DFT results

When Ni$_{2}$IrSn$_{4}$ in R-3m, rhombohedral is calculated with r2SCAN, the energy above hull is 56 meV/atom, the cohesive energy is 4.40 eV/atom, the states at Fermi level is 0.37 per eV per atom, the unenhanced Sommerfeld coefficient is 6.09 mJ/(mol K²), the density is 9.82 g/cm³ and the formation energy with spin-orbit coupling is -0.184 eV/atom.
When TlAg$_{2}$AsSe$_{4}$ in I222, orthorhombic is calculated with r²SCAN+rVV10, the energy above hull is 23 meV/atom, the cohesive energy is 2.99 eV/atom, the states at Fermi level is 0.02 per eV per atom, the unenhanced Sommerfeld coefficient is 0.40 mJ/(mol K²), the density is 6.52 g/cm³ and the formation energy with spin-orbit coupling is -0.153 eV/atom.
When FeNi$_{3}$Rh$_{2}$ in C2/m, monoclinic is calculated with r2SCAN, the energy above hull is 65 meV/atom, the cohesive energy is 4.94 eV/atom, the states at Fermi level is 0.81 per eV per atom, the unenhanced Sommerfeld coefficient is 11.52 mJ/(mol K²) and the density is 9.97 g/cm³.
When V$_{2}$Co$_{3}$Ga$_{3}$ in Immm, orthorhombic is calculated with r2SCAN, the energy above hull is 103 meV/atom, the cohesive energy is 4.21 eV/atom, the states at Fermi level is 0.39 per eV per atom, the unenhanced Sommerfeld coefficient is 7.44 mJ/(mol K²) and the density is 8.36 g/cm³.
When HfWZn$_{4}$ in F-43m, cubic is calculated with r2SCAN, the energy above hull is 60 meV/atom, the cohesive energy is 3.49 eV/atom, the states at Fermi level is 0.43 per eV per atom, the unenhanced Sommerfeld coefficient is 6.00 mJ/(mol K²), the density is 11.77 g/cm³ and the formation energy with spin-orbit coupling is -0.116 eV/atom.
We ran r2SCAN on MgNi$_{7}$Sb$_{2}$ in I4/mmm, tetragonal and found that its energy above hull is 164 meV/atom, its cohesive energy is 3.96 eV/atom, its states at Fermi level is 0.73 per eV per atom, its unenhanced Sommerfeld coefficient is 17.3 mJ/(mol K²), its density is 8.05 g/cm³ and its formation energy with spin-orbit coupling is -0.016 eV/atom.
When BaRh$_{2}$Ga$_{9}$ in P6/mmm, hexagonal is calculated with r2SCAN, the energy above hull is 17 meV/atom, the cohesive energy is 3.69 eV/atom, the states at Fermi level is 0.15 per eV per atom, the unenhanced Sommerfeld coefficient is 4.1 mJ/(mol K²) and the density is 7.10 g/cm³.
We ran r2SCAN on Ag$_{4}$Mg$_{2}$F$_{9}$ in C2/c, monoclinic and found that its energy above hull is 70 meV/atom, its cohesive energy is 3.72 eV/atom, its states at Fermi level is 0.43 per eV per atom, its unenhanced Sommerfeld coefficient is 15.2 mJ/(mol K²) and its density is 5.19 g/cm³.
We ran r2SCAN on SrMn$_{3}$Al$_{9}$ in C2/m, monoclinic and found that its energy above hull is 31 meV/atom, its cohesive energy is 3.61 eV/atom, its states at Fermi level is 0.38 per eV per atom, its unenhanced Sommerfeld coefficient is 11.7 mJ/(mol K²) and its density is 3.81 g/cm³.
When Yb$_{2}$Cr$_{2}$C$_{3}$ in C2/m, monoclinic is calculated with r2SCAN, the energy above hull is 0.0 meV/atom, the cohesive energy is 5.09 eV/atom, the states at Fermi level is 0.51 per eV per atom, the unenhanced Sommerfeld coefficient is 8.47 mJ/(mol K²), the density is 8.65 g/cm³ and the formation energy with spin-orbit coupling is -0.271 eV/atom.
We ran r2SCAN on Ti8WSb2 in Immm and found that its energy above hull is 90 meV/atom, its cohesive energy is 4.84 eV/atom, its states at Fermi level is 0.62 per eV per atom, its unenhanced Sommerfeld coefficient is 16.1 mJ/(mol K²), its density is 6.81 g/cm³ and its formation energy with spin-orbit coupling is -0.236 eV/atom.
When Y$_{6}$AuZn$_{2}$ in Immm, orthorhombic is calculated with r2SCAN, the energy above hull is 69 meV/atom, the cohesive energy is 3.80 eV/atom, the states at Fermi level is 0.86 per eV per atom, the unenhanced Sommerfeld coefficient is 18.27 mJ/(mol K²), the density is 6.04 g/cm³ and the formation energy with spin-orbit coupling is -0.359 eV/atom.